ordered Mo0.375W0.625 (space group I-4m2, No. 119), cell parameters taken from Nb3W5 by r²SCAN -> resistivity from phonons at 300 K (in the basal plane) 7.194 μΩ cm, resistivity from phonons at 300 K (along c) 7.029 μΩ cm, electron-phonon coupling constant λ 0.316, electrons' mean free path at 300 K 13.81 nm
BaAuCu (space group P-6m2) by r²SCAN -> resistivity from phonons at 300 K (in the basal plane) 12.70 μΩ cm, resistivity from phonons at 300 K (along c) 24.64 μΩ cm, electron-phonon coupling constant λ 0.209, electrons' mean free path at 300 K 15.55 nm
In2AuSn2 (space group P3m1, No. 156) by r²SCAN -> resistivity from phonons at 300 K (in the basal plane) 19.15 μΩ cm, resistivity from phonons at 300 K (along c) 21.00 μΩ cm, electron-phonon coupling constant λ 0.812, electrons' mean free path at 300 K 6.274 nm
TiZnIn2 (space group P4/mmm, No. 123) by r²SCAN -> resistivity from phonons at 300 K (in the basal plane) 10.68 μΩ cm, resistivity from phonons at 300 K (along c) 9.846 μΩ cm, electron-phonon coupling constant λ 0.169, electrons' mean free path at 300 K 17.00 nm